Simulation summary

- Al4PAsSb2 (#8): r2SCAN unit cell volume 406.8 Å³, number of formula units Z 2
- α-Sr2CrO4 (I4/mmm): PBEsol unit cell volume (14 atoms) 177.1 Å³, volume per atom 12.65 Å³
- CoNi5 (#123): EAM (force field) unit cell volume (Z = 1) 65.64 Å³
- InTaO4 (Pnc2): r2SCAN unit cell volume 146.0 Å³, number of formula units Z 2, volume per atom 12.17 Å³
- Ca2PdO3 (#71): MACE-MPA-0 (machine-learned potential) unit cell volume 161.5 Å³, number of formula units Z 2, volume per atom 13.46 Å³
- Cs2Cu2Cl3Br3 (Cm): PBEsol unit cell volume 557.8 Å³, number of atoms in the cell 20, volume per atom 27.89 Å³
- Ga4Se3S (#186): PET-OMAD-S+D3(BJ) (machine-learned potential) unit cell volume 355.4 Å³, number of formula units Z 2
- Ca3Cu4Cd4 (#217): r2SCAN unit cell volume 483.1 Å³, number of formula units Z 2
- InSeS2 (#1): PET-OMat-S+D3(BJ) (machine-learned potential) unit cell volume (8 atoms) 202.8 Å³, volume per atom 25.35 Å³
- LiBaSb (#62): r2SCAN+rVV10 unit cell volume (Z = 4) 366.0 Å³
- TiSi3O8 (#143): rigid-ion Morse (force field) unit cell volume 215.0 Å³, number of atoms in the cell 12
- CdBr2 (#166): HSE06+D3 unit cell volume (hexagonal axes, 18 atoms) 505.1 Å³, volume per atom 28.06 Å³